Simulation summary

We ran DFT-HSE06 on Ca on Hf's site next to Ti on Hf's site in monoclinic HfO2 [P21/c] (remark: the host may rearrange around Ca_Hf–Ti_Hf(+1); the host may rearrange around Ca_Hf(0)) and found that its binding energy (positive if they attract) (Ca_Hf(0) + Ti_Hf(+1) → Ca_Hf–Ti_Hf(+1)) is 0.53 eV.